DFT results

At the HSE06 + spin-orbit coupling level, electrons in CdSnAsP (R3m) shows a largest ratio of power factor to scattering time at room temperature of 3.8 ×10¹⁰ W/(m K² s), a largest ratio of power factor to scattering time at 600 K of 16 ×10¹⁰ W/(m K² s) and a largest ratio of power factor to scattering time at 900 K of 35 ×10¹⁰ W/(m K² s).

At the HSE06 + spin-orbit coupling level, p-type carriers in GaScZn$_{3}$BaO$_{7}$ (P6$_{3}$mc) shows a largest ratio of power factor to scattering time at room temperature of 23 ×10¹⁰ W/(m K² s), a largest ratio of power factor to scattering time at 600 K of 41 ×10¹⁰ W/(m K² s) and a largest ratio of power factor to scattering time at 900 K of 48 ×10¹⁰ W/(m K² s).

According to HSE06 + spin-orbit coupling, n-type conduction in magnesium cadmium telluride (MgCdTe$_{2}$) (Pmn2$_{1}$) has a largest ratio of power factor to scattering time at room temperature of 1.6 ×10¹⁰ W/(m K² s), a largest ratio of power factor to scattering time at 600 K of 4.3 ×10¹⁰ W/(m K² s) and a largest ratio of power factor to scattering time at 900 K of 11 ×10¹⁰ W/(m K² s).

At the r2SCAN + spin-orbit coupling level, n-type conduction in calcium indium bromide (CaInBr$_{3}$) (Cmcm) shows a maximum power factor per unit relaxation time (PF/τ) for Seebeck magnitudes ≥ 100 μV/K at room temperature of 13 ×10¹⁰ W/(m K² s).

According to HSE06 + spin-orbit coupling, p-type carriers in strontium bismuth oxide (SrBi$_{2}$O$_{4}$) (R-3m) has a largest ratio of power factor to scattering time at room temperature of 12 ×10¹⁰ W/(m K² s), a largest ratio of power factor to scattering time at 600 K of 29 ×10¹⁰ W/(m K² s) and a largest ratio of power factor to scattering time at 900 K of 45 ×10¹⁰ W/(m K² s).

According to HSE06 + spin-orbit coupling, n-type conduction in copper magnesium indium sulfide (CuMg$_{2}$InS$_{4}$) (I-42m) has a largest ratio of power factor to scattering time at room temperature of 2.0 ×10¹⁰ W/(m K² s), a largest ratio of power factor to scattering time at 600 K of 5.3 ×10¹⁰ W/(m K² s) and a largest ratio of power factor to scattering time at 900 K of 9.4 ×10¹⁰ W/(m K² s).

At the r2SCAN + spin-orbit coupling level, electrons in In(NO3)3 (Cc) (remark: The electrons are so heavy that they may hop rather than move in bands, which the calculation assumes) shows a largest ratio of power factor to scattering time at room temperature of 4.4 ×10¹⁰ W/(m K² s), a largest ratio of power factor to scattering time at 600 K of 3.8 ×10¹⁰ W/(m K² s) and a largest ratio of power factor to scattering time at 900 K of 3.7 ×10¹⁰ W/(m K² s).

According to r2SCAN + spin-orbit coupling, holes in Rb2C6O4Br2·2H2O (P21/c) (remark: The undoped crystal's own electrons and holes change the coefficient by 10 μV/K or more up to 10¹⁸ per cm³ at 900 K, and the second set's often at heavier doping and lower temperature too. Those values hang on the gap, and on giving electrons and holes the same relaxation time. r2SCAN usually makes a gap too narrow. HSE06 gives these bands a gap of 2.29 eV) has a largest ratio of power factor to scattering time at room temperature of 15 ×10¹⁰ W/(m K² s), a largest ratio of power factor to scattering time at 600 K of 14 ×10¹⁰ W/(m K² s) and a largest ratio of power factor to scattering time at 900 K of 11 ×10¹⁰ W/(m K² s).

According to HSE06 + spin-orbit coupling, n-type conduction in RuNbSb half-Heusler has a largest ratio of power factor to scattering time at room temperature of 7.7 ×10¹⁰ W/(m K² s), a largest ratio of power factor to scattering time at 600 K of 31 ×10¹⁰ W/(m K² s) and a largest ratio of power factor to scattering time at 900 K of 65 ×10¹⁰ W/(m K² s).

At the HSE06 + spin-orbit coupling level, electrons in Mg3TeSe2 (Cc) shows a maximum power factor per unit relaxation time (PF/τ) for Seebeck magnitudes ≥ 100 μV/K at room temperature of 1.8 ×10¹⁰ W/(m K² s), a maximum power factor per unit relaxation time (PF/τ) for Seebeck magnitudes ≥ 100 μV/K at 600 K of 5.1 ×10¹⁰ W/(m K² s) and a maximum power factor per unit relaxation time (PF/τ) for Seebeck magnitudes ≥ 100 μV/K at 900 K of 25 ×10¹⁰ W/(m K² s).

According to HSE06 + spin-orbit coupling, n-type conduction in tetragonal cesium strontium chloride has a largest ratio of power factor to scattering time at room temperature of 2.7 ×10¹⁰ W/(m K² s), a largest ratio of power factor to scattering time at 600 K of 7.3 ×10¹⁰ W/(m K² s) and a largest ratio of power factor to scattering time at 900 K of 14 ×10¹⁰ W/(m K² s).

At the HSE06 + spin-orbit coupling level, p-type carriers in strontium lanthanum gold oxide (SrLaAuO$_{3}$) (Cmcm) shows a largest ratio of power factor to scattering time at room temperature of 11 ×10¹⁰ W/(m K² s), a largest ratio of power factor to scattering time at 600 K of 17 ×10¹⁰ W/(m K² s) and a largest ratio of power factor to scattering time at 900 K of 19 ×10¹⁰ W/(m K² s).

According to HSE06 + spin-orbit coupling, p-type carriers in intermetallic K$_{2}$CdPb (Cmcm) has a largest ratio of power factor to scattering time at room temperature of 21 ×10¹⁰ W/(m K² s), a largest ratio of power factor to scattering time at 600 K of 39 ×10¹⁰ W/(m K² s) and a largest ratio of power factor to scattering time at 900 K of 49 ×10¹⁰ W/(m K² s).

At the r2SCAN + spin-orbit coupling level, p-type carriers in beta-zinc oxalate shows a largest ratio of power factor to scattering time at room temperature of 27 ×10¹⁰ W/(m K² s), a largest ratio of power factor to scattering time at 600 K of 51 ×10¹⁰ W/(m K² s) and a largest ratio of power factor to scattering time at 900 K of 66 ×10¹⁰ W/(m K² s).

According to r2SCAN + spin-orbit coupling, p-type carriers in stannite copper magnesium tin selenide (remark: The undoped crystal's own electrons and holes change the coefficient by 10 μV/K or more up to 10¹⁸ per cm³ at 300 K, up to 10¹⁹ at 600 K and up to 10²⁰ at 900 K, and the second set's often at heavier doping and lower temperature too. Those values, of which some even have their sign reversed, hang on the gap, and on giving electrons and holes the same relaxation time. r2SCAN usually makes a gap too narrow. HSE06 gives these bands a gap of 0.91 eV) has a largest ratio of power factor to scattering time at room temperature of 15 ×10¹⁰ W/(m K² s), a largest ratio of power factor to scattering time at 600 K of 44 ×10¹⁰ W/(m K² s) and a largest ratio of power factor to scattering time at 900 K of 70 ×10¹⁰ W/(m K² s).

According to r2SCAN + spin-orbit coupling, n-type conduction in silver cadmium oxide (Ag$_{2}$CdO$_{4}$) (I4$_{1}$/amd) (remark: The undoped crystal's own electrons and holes change the coefficient by 10 μV/K or more up to 10¹⁸ per cm³ at 600 K and up to 10¹⁹ at 900 K, and the second set's often at heavier doping and lower temperature too. Those values hang on the gap, and on giving electrons and holes the same relaxation time. r2SCAN usually makes a gap too narrow. HSE06 gives these bands a gap of 1.99 eV) has a largest ratio of power factor to scattering time at room temperature of 18 ×10¹⁰ W/(m K² s), a largest ratio of power factor to scattering time at 600 K of 40 ×10¹⁰ W/(m K² s) and a largest ratio of power factor to scattering time at 900 K of 67 ×10¹⁰ W/(m K² s).